Compound  Space group  Case  Functional  Remark  Result
PbBrI  R-3m, No. 166  -  rVV10  -  lowest optical phonon at the zone centre (negative if imaginary) 18.68 cm⁻¹
RbCaCl3  Pm-3m  -  DFT-HSE06  -  lowest optical phonon at the zone centre (negative if imaginary) 11.00 cm⁻¹
Nb9Fe2Ru  C2/m, No. 12  -  SevenNet-0 (machine-learned potential)  -  lowest optical phonon at the zone centre (negative if imaginary) 26.44 cm⁻¹
SiCl4  I-42m, No. 121  -  DFT (LDA)  -  lowest optical phonon at the zone centre (negative if imaginary) 67.37 cm⁻¹
LaAg4In2  I4/mmm  -  PET-MAD-S 1.6 (machine-learned potential)  -  lowest optical phonon at the zone centre (negative if imaginary) 47.18 cm⁻¹
RbLiZrF6  P312, No. 149  constrained to the RbLiTiF6 lattice  DFT-r2SCAN  -  lowest optical phonon at the zone centre (negative if imaginary) 72.94 cm⁻¹; mean electronic relative permittivity 2.017; long-wavelength refractive index (mean over directions) 1.420; birefringence (extraordinary less ordinary index) -0.015
BaTiIrIn  F-43m, No. 216  -  N12  -  lowest optical phonon at the zone centre (negative if imaginary) 63.68 cm⁻¹
Sc2NbZn  P4/mmm, No. 123  -3.6% biaxial strain parallel to (100)  PET-OMat-S (machine-learned potential)  -  lowest optical phonon at the zone centre (negative if imaginary) 117.6 cm⁻¹
Lu2S2Se  Immm  -  DFT-PBEsol  -  lowest optical phonon at the zone centre (negative if imaginary) 55.90 cm⁻¹; mean electronic relative permittivity 7.020; long-wavelength refractive index (mean over directions) 2.650
GaBiO4  Cmmm, No. 65  +2.25% [100]/[001] shear strain  DFT-r2SCAN  doubtful  lowest optical phonon at the zone centre (negative if imaginary) 90.38 cm⁻¹
Cs2GeCl5Br  I4mm, No. 107  +1.6% [110] uniaxial strain  PET-OMat-S (machine-learned potential)  -  lowest optical phonon at the zone centre (negative if imaginary) 34.79 cm⁻¹
GaAlNSb  Pmc21  -  DFT-HSE06  -  lowest optical phonon at the zone centre (negative if imaginary) 55.19 cm⁻¹